Calculated properties

Pt3Ga2Sn (space group P21/m) by r2SCAN → states at Fermi level with spin-orbit coupling 0.27 per eV per atom
Y4Ta2Si3C3 (space group C2/c) by r2SCAN → states at Fermi level with spin-orbit coupling 0.38 per eV per atom, cohesive energy with spin-orbit coupling 6.37 eV/atom